ordered Hf₀.₅Zr₀.₅O₂ (space group Cmmm, no. 65); TM; volume: 12.7 A^3/atom
NbCoPb (space group F-43m); HSE06; calculated E_gap: 1.34 eV
NiAlGe (space group F4̄3m, no. 216); HSEsol; calculated E_gap: 0.00 eV
NbN (space group Fm3̄m, no. 225); r2SCAN; formation energy from the elements: -1.11 eV per atom; vs experimental value: NbN (phase not stated): formation enthalpy = -56.2 kcal/mol (298 K)
MnPd3Ag2 (space group Cmmm); r2SCAN; average Mn Bader charge: 0.91 e; average Pd Bader charge: -0.35 e; average Ag Bader charge: 0.07 e
Al₂SiTe (space group I4̄2d, no. 122); PBEsol; c13: 42.94 GPa; c33: 86.50 GPa; c44: 36.65 GPa; ν_VRH: 0.281; longitudinal sound velocity v_l (polycrystalline): 5.363 km s⁻¹; shear sound speed (polycrystalline): 2.959 km s⁻¹
galena (PbS), Pb 4f7/2 core level; HSE06; electron binding energy with the valence band edge E_v taken as zero: 136.09 eV
CdS (space group P3m1, no. 156), in the unit cell of HgS; HISS+SOC; calculated direct band gap: 2.516 eV; hole effective mass (harmonic mean over directions): 0.464 m₀; vs experimental value: unstrained CdS (P63mc): band gap = 2.4 eV (bulk), hole mass = 0.8 m_e (density-of-states)
Mn2Ga5 (space group P4/mbm); r2SCAN; shear modulus G: 60 GPa; modulus of elasticity: 145 GPa
Y₂AsSe (space group R3̄m, no. 166); r2SCAN; real relative permittivity (n² − k²) at 633 nm: 2.9; absorptive part ε_2 of the complex permittivity for 633 nm light: 0.97
C4H4N2OS (space group P21/c); r²SCAN+rVV10 shifted to the HSE06 gap; n_∞: 1.93; ε_inf: 3.74; 589 nm refractive index: 2.04; long-wavelength refractive-index anisotropy: 0.628; birefringence (λ = 589 nm): 0.768; Abbe value: 9.6
Ca₈Pt₇SnF₄₈ (space group R3̄, no. 148); r²SCAN0; calculated E_gap: 6.32 eV